| Crystal | Space group | System | Method | Electronic heat capacity coefficient γ [mJ/(mol K²)] |
|---|---|---|---|---|
| Ti3Ga | P63/mmc | on the lattice of Ti3Sn | PBEsol+DMFT | 10.280 |
| BaSrRu2O6 | #121 | - | PBEsol+DMFT | 71.54 |
| Lu2PdAg | #123 | +0.5% uniaxial strain along [110] | PBEsol+DMFT | 6.028 |
| Sc3RhGa2 | #123 | - | PBEsol+DMFT | 6.054 |
| CuSnSeS2 | C2/m | on the lattice of PdSnSeS2 | PBEsol+DMFT | 5.305 |
| AgCuV2O4 | #187 | - | PBEsol+DMFT | 25.208 |
| TaMn2Ga | #225 | - | PBEsol+DMFT | 45.00 |
| LaCuO3 | #167 | - | PBEsol+DMFT | 3.660 |